* 4H-ZnS, started as P63mc: r2SCAN E − E(P3m1) 0.87 meV per atom